DFT results

* AgTh$_2$ [I4/mcm, #140]: PET-OMat-S (machine-learned potential) unit cell volume 339.2 Å³, number of atoms in the cell 12
* Ni4Au2Si7 [C2/m]: PET-OMAD-S (machine-learned potential) cell volume V (Z = 2) 356.4 Å³, volume per atom 13.71 Å³
* Np$_2$Rb$_2$Cs$_4$O$_9$ [Cmmm, #65]: r2SCAN unit cell volume (34 atoms) 755.1 Å³, volume per atom 22.21 Å³
* NbTaHfC$_2$ [C2, #5]: r2SCAN unit-cell volume (Z = 2) 137.8 Å³
* GaPt$_2$CaSi [P4/nmm, #129]: r2SCAN unit cell volume (Z = 2) 180.1 Å³
* Hg$_2$AgBSe$_4$ [I$\bar{4}$, #82]: r2SCAN+rVV10 unit cell volume (16 atoms) 379.7 Å³
* V$_5$B$_2$As [I4/mcm, #140]: PBEsol unit cell volume 353.0 Å³, number of atoms in the cell 32, volume per atom 11.03 Å³
* Al3BP4 [P-43m]: PBEsol cell volume (8 atoms) 144.0 Å³
* Sc2Ti3Mn3P4 [Pmm2]: SevenNet-l3i5 (machine-learned potential) volume of the conventional unit cell (Z = 1) 173.4 Å³, volume per atom 14.45 Å³
* Hg$_4$CdS$_5$ [I$\bar{4}$m2, #119]: PBEsol volume of the unit cell 504.6 Å³, number of formula units Z 2, volume per atom 25.23 Å³
* MgO [Pm-3n]: LDA cell volume V 169.1 Å³, number of atoms in the cell 12
* Ru$_2$Mn$_{21}$C$_6$ [Fm$\bar{3}$m, #225]: r2SCAN volume of the conventional unit cell 1292 Å³, number of formula units Z 4
* NaB$_{15}$ [Imma, #74]: r2SCAN-L unit cell volume 505.0 Å³, number of atoms in the cell 64
* ordered Mg$_{0.25}$Hg$_{0.75}$Te [P$\bar{4}$3m, #215]: r2SCAN+D4 volume of the conventional unit cell (8 atoms) 277.0 Å³, volume per atom 34.62 Å³
* InTlSeCl$_6$ [I$\bar{4}$, #82]: MACE-MPA-0 (machine-learned potential) unit cell volume 537.3 Å³, number of formula units Z 2
* cadmium oxide [Fm$\bar{3}$m, #225]: optB88-vdW unit-cell volume (Z = 4) 106.0 Å³, volume per atom 13.25 Å³
* AuRbC$_2$ [P4$_2$/mmc, #131]: optB88-vdW volume of the conventional unit cell (8 atoms) 212.6 Å³
* Bi$_5$YLa$_3$ [P6$_3$/mcm, #193]: r2SCAN+rVV10 unit-cell volume 563.9 Å³, number of formula units Z 2
* ordered Zr$_{0.5}$Ti$_{0.5}$Ni$_3$ [P6$_3$/mmc, #194]: r2SCAN conventional cell volume (16 atoms) 193.6 Å³
* Sc2Fe2C3 [C2/m]: r2SCAN conventional cell volume 160.7 Å³, number of atoms in the cell 14
* Sb$_3$GaS$_4$Te$_2$ [Cm, #8]: r2SCAN+D3(BJ) conventional cell volume (Z = 2) 530.6 Å³
* InGaB2Sb4 [Amm2]: PET-OMat-S (machine-learned potential) unit cell volume 403.9 Å³, number of formula units Z 2
* In3AlN4 [R-3m]: PBEsol cell volume (hexagonal axes) 275.7 Å³, number of formula units Z 3
* In$_2$GaNaCl$_6$ [R$\bar{3}$, #148]: mBEEF unit cell volume (hexagonal axes, 30 atoms) 804.1 Å³